Calculations on TiCuZnAl in Pmmm with HSE06 (remark: doubtful: it relaxed to a cell whose proportions differ from the given one's by over 8%) yield a bulk elastic modulus of 115 GPa.

Calculations on TaMnPd6 in P4/mmm with r²SCAN yield a bulk elastic modulus of 191 GPa.